Calculated properties

The (110) surface of silver zinc aluminum sulfide AgZn2AlS4 (space group I-42m, no. 121) was studied in r²SCAN, where its surface energy per unit area equals 0.55 J m-2.
the silver chromium zirconium sulfide AgCrZrS4 (space group Imma, no. 74) (absolute temperature 300 K) was studied in r²SCAN, where its percentage ratio of third-order to harmonic forces under classical thermal sampling equals 20, its 4ph percentage of the scattering rate of heat-carrying modes equals 11 and its coherence contribution to lattice thermal conductivity in percent equals 9.
Zr2Ta2SiGe (space group Imma, no. 74) (-1% isotropic strain within the (001) plane) was studied in r²SCAN, where its density of electronic states g(E) within roughly 0.4 eV on either side of the Fermi level equals 0.365 states/eV per atom, its E(ε) − E(0) equals 4.293 meV/atom and its average in-plane normal stress (+ tensile, − compressive) equals -3.822 GPa.
Within r²SCAN, amorphous W67N28P5 (remark: a learned potential made the glass) is found to have a harmonic vibrational heat capacity per unit mass at 100 K of 0.0992 kJ/(kg K), a harmonic vibrational heat capacity per unit mass at 150 K of 0.126 kJ/(kg K), a harmonic vibrational heat capacity per unit mass at 200 K of 0.144 kJ/(kg K), a harmonic vibrational heat capacity per unit mass at 250 K of 0.156 kJ/(kg K), a harmonic vibrational heat capacity per unit mass at 300 K of 0.164 kJ/(kg K) and a harmonic vibrational heat capacity per unit mass at 400 K of 0.175 kJ/(kg K).
The Co_{Zn} defect in Li3Zn2SbO6 (space group C2/m, no. 12) was studied in DD-RSH-CAM, where its ε(1+/2+) − E_v equals 1.09 eV, its E_c − ε(1+/2+) equals 5.26 eV, its ε(0/1+) − E_v equals 1.41 eV and its E_c − ε(0/1+) equals 4.94 eV.
PbCdTeO6 (space group P321) was studied in r²SCAN, where its G equals 48 GPa and its modulus of elasticity equals 127 GPa.
The (H_{i}–Cl_{O}) defect complex in cuprous oxide (space group Pn-3m, no. 224) was studied in HSE (remark: the host may rearrange around Cl_O(-1); the host may rearrange around H_i(-1)), where its E_bind ((Cl_{O}–H_{i})′′ formed from Cl_{O}′ + H_{i}′, positive = bound) equals 0.72 eV.
Ba3(SeO3)2I2 (space group C2/c) was studied in r²SCAN, where its electric field gradient V_zz at Se equals -35.4 ×10²¹ V/m², its asymmetry parameter of the electric field gradient at Se equals 0.16, its electric field gradient V_zz at I equals 8.46 ×10²¹ V/m², its asymmetry parameter of the electric field gradient at I equals 0.60, its magnitude of the I quadrupole coupling constant equals 141 MHz and its highest nuclear quadrupole resonance frequency of iodine equals 39.8 MHz.
Mg2TiRh3 (space group P4/mmm) was studied in r²SCAN (remark: metallic, and in good metals electrons carry most of the heat), where its B/G equals 1.99, its longitudinal wave velocity equals 5.73 km/s, its shear wave velocity equals 3.14 km/s, its average sound velocity equals 3.51 km/s, its Debye temp. equals 426 K and its lower limit of lattice thermal conductivity equals 1.1 W/(m·K).
Within r²SCAN, SrPtZn intermetallic (space group Pnma, no. 62) is found to have an electric field gradient V_zz at Sr of 2.22 ×10²¹ V/m², an asymmetry parameter of the electric field gradient at Sr of 0.63, a magnitude of the Sr quadrupole coupling constant of 16.4 MHz, a highest nuclear quadrupole resonance frequency of strontium of 2.64 MHz, an electric field gradient V_zz at Zn of 2.99 ×10²¹ V/m² and an asymmetry parameter of the electric field gradient at Zn of 0.23.
Within r²SCAN, the yttrium titanium ruthenium silicide YTiRuSi2 (space group I-4m2, no. 119) is found to have a L* value of 77, an a* (CIELAB colour) of 0.00, a CIE b* of 4 and a C* (CIELAB color) of 4.
NbPt intermetallic (space group Amm2, no. 38) was studied in r²SCAN, where its length of lattice vector a equals 4.671 angstrom, its length of lattice vector b equals 8.331 angstrom, its cell length c equals 5.116 angstrom, its crystal density equals 14.41 g/cm^3, its average nearest-neighbour interatomic distance equals 2.720 angstrom and its smallest first-neighbour distance of niobium equals 2.693 angstrom.
Within HSEsol, the calcium rhodium carbide Ca3RhC4 (space group C2/m, no. 12) is found to have a cell volume per atom of 15.7 Å³/atom.
Within r²SCAN, BiSn4PTe4 (space group I4/m) is found to have an E_form of -0.16 eV atom⁻¹.
Within r²SCAN, CoNi intermetallic (space group P-3m1, no. 164) is found to have a L* value of 86, an a* (CIELAB colour) of 0.00, a CIE b* of 1 and a C* (CIELAB color) of 1.
GdCuO2 (space group P63/mmc) was studied in r²SCAN, where its G equals 32.2 GPa, its modulus of elasticity equals 88.9 GPa, its lateral contraction ratio ν equals 0.38, its crystal density equals 6.56 g/cm^3, its bulk modulus −V(∂P/∂V) equals 120 GPa and its universal anisotropic index equals 3.8.
Within r²SCAN+U, Ba4Cr2WMoO12 (space group R-3m, no. 166) is found to have an electric field gradient V_zz at Mo of 14.4 ×10²¹ V/m², an asymmetry parameter of the electric field gradient at Mo of 0.00, a magnitude of the Mo quadrupole coupling constant of 7.68 MHz and a highest nuclear quadrupole resonance frequency of molybdenum of 2.30 MHz.
Within r²SCAN, Cu2InBS4 (space group I-4, no. 82) is found to have a B–S nearest-neighbor distance of 1.95 angstrom, a Cu–S nearest-neighbor distance of 2.28 angstrom and an In–S nearest-neighbor distance of 2.47 angstrom.
Tl2TeOF4 (space group Cmcm) was studied in HSE, where its calculated E_g equals 4.51 eV.
Hole transport in silver zinc indium selenide AgZnInSe3 (space group Cm, no. 8) was studied in HSE06 + spin-orbit coupling, where its highest power factor normalised by the relaxation time at 300 K equals 12 ×10¹⁰ W/(m K² s), its highest power factor normalised by the relaxation time at 600 K equals 22 ×10¹⁰ W/(m K² s) and its highest power factor normalised by the relaxation time at 900 K equals 31 ×10¹⁰ W/(m K² s).
farringtonite-type MgCo2(PO4)2 was studied in r²SCAN+U, where its E_form equals -2.35 eV atom⁻¹.
ScPt9Ga2 intermetallic (space group P4/mmm, no. 123) was studied in r²SCAN, where its absorptive part ε_2 of the interband dielectric function averaged from 800 to 2500 nm equals 32.
VNi5 intermetallic (space group C2/m, no. 12) (+1.5% axial strain along [001] at fixed cross-section) was studied in r²SCAN, where its lowest optical phonon frequency at Γ (imaginary shown as negative) equals 177.4 cm⁻¹.
Within r²SCAN+rVV10, C12H36Br8N6O2Pd3 (space group P-1, no. 2) is found to have an energy above the hull (EAH) of 95 meV/atom, an atomization energy per atom of 3.91 eV atom⁻¹ and a crystal density of 2.90 g/cm^3.
Within r²SCAN, the francium mercury fluoride FrHgF4 (space group C2/c, no. 15) is found to have a magnitude of the Hg spin magnetic moment with spin-orbit coupling of 0.33 μ_B and a magnitude of the F spin magnetic moment with spin-orbit coupling of 0.16 μ_B.
the barium calcium tungsten nitride Ba2CaWN4 (space group Fddd, no. 70) was studied in r²SCAN, where its effective mass of holes in the b direction equals 1.2 m0, its a-axis hole mass m_h,a equals 1.6 m0 and its hole effective mass along [001] equals 2.3 m0.
ordered Ga0.5Al0.5P (space group P-4m2, no. 115) (-1.6% isotropic strain within the (110) plane) was studied in r²SCAN, where its lowest optical phonon frequency at Γ (imaginary shown as negative) equals 104.6 cm⁻¹, its κ_l,avg (300 K) equals 48.82 W/(m·K), its lattice thermal conductivity perpendicular to the c axis at 300 K equals 55.44 W/(m·K), its lattice thermal conductivity in the c direction at 300 K equals 35.58 W/(m·K) and its directionally averaged lattice thermal conductivity at 300 K without isotope scattering equals 50.32 W/(m·K).
CsLaCuCl6 (space group C2) was studied in r²SCAN+rVV10, where its Cu–Cl nearest-neighbor distance equals 2.27 angstrom, its La–Cl nearest-neighbor distance equals 2.71 angstrom and its Cs–Cl nearest-neighbor distance equals 3.40 angstrom.
KTl2Np3O12 (space group R-3m) was studied in r²SCAN shifted to the HSE06 gap, where its calculated absorption threshold measured from the band-gap energy equals 0.78 eV, its photon energy at which the direct absorption coefficient reaches 10 μm⁻¹ equals 3.16 eV, its direct optical absorption coefficient α at λ = 589 nm equals 0.00 per μm and its ideal solar cell efficiency η (thickness L = 0.5 μm, direct absorption) equals 5.3 %.
GaSb(001) covered by WB was studied in r²SCAN with HSE06 band edges (remark: this method failed its lab check), where its n-type Schottky barrier height equals 0.31 eV and its p-type Schottky barrier height equals 0.23 eV.
Within harmonic phonons (r²SCAN, with PBEsol+U's Born charges), NiGa12O19 (space group R-3) is found to have a lowest optical phonon frequency ω_opt(Γ) in r2SCAN (< 0 if imaginary) of 115 cm⁻¹, a r2SCAN maximum zone-center phonon frequency without the nonanalytic correction of 767 cm⁻¹, a lowest wavenumber of the cell-doubling phonons calculated with r2SCAN (negative if imaginary) of 77 cm⁻¹, a wavenumber of the largest imaginary mode at the r²SCAN level (written as negative, 0 if absent) of 0 cm⁻¹, a maximum phonon frequency (r2SCAN) of 798 cm⁻¹ and an average phonon frequency (r2SCAN) of 388 cm⁻¹.
Zn3Ga2Cr12S24 (space group I-4m2) was studied in r²SCAN, where its N_V (300 K) equals 3.1e+20 cm⁻³, its splitting between the top valence band and the next same-spin band equals 0.00 eV and its magnitude of the VBM offset between spin channels equals 0.35 eV.